First-principles data

compound & symmetry & case & theory & result \\
\hline
Sr3TiFe2O9 & P4/mmm & +1.6% uniaxial strain along [110] & DFT (PBEsol) & mean density of states in a window of roughly ±0.4 eV centred on EF 0.206 states/eV per atom; electron spin polarization in an energy window around EF -33.86 %; largest local spin magnetic moment μ_spin 2.674 μ_B; E(ε) − E(0) 2.242 meV atom⁻¹; uniaxial stress (tension positive) 4.188 GPa \\
alpha-ZrSi & Pnma & - & DFT-LDA & mean density of states in a window of roughly ±0.4 eV centred on EF 0.325 states/eV per atom \\
Mg4CoPt3Sb4 & P-43m & - & r2SCAN-L & mean density of states in a window of roughly ±0.4 eV centred on EF 0.508 states/eV per atom; energy of mixing ΔE_mix (reference states: MgCoSb and MgPtSb, both in space group F4̄3m) -13.89 meV atom⁻¹ \\
Ni₂HfSi₂ & Fmmm & - & DFT (r2SCAN) & mean density of states in a window of roughly ±0.4 eV centred on EF 0.529 states/eV per atom \\
Ga₃Cu₂NiZrSc₂ & Cm & - & hybrid DFT (HSE06) & mean density of states in a window of roughly ±0.4 eV centred on EF 0.347 states/eV per atom \\
Al₃Mo₂V₂ & R3̄m & neutral Mo vacancy (Vac_Mo), supercell of 28 atoms & TM & mean density of states in a window of roughly ±0.4 eV centred on EF 0.627 states/eV per atom \\
GeIn₄STe₆ & P3̄m1 & lattice parameters set to GeSb₄STe₆ values & rev-vdW-DF2 & mean density of states in a window of roughly ±0.4 eV centred on EF 0.381 states/eV per atom \\
W2C & Pbcn & P substituting for C, 25% P & r2SCAN+rVV10+SOC & mean density of states in a window of roughly ±0.4 eV centred on EF 0.483 states/eV per atom \\
Yb2Sn & P63/mmc & neutral Xe interstitial, 36-atom cell & SCAN & mean density of states in a window of roughly ±0.4 eV centred on EF 0.198 states/eV per atom \\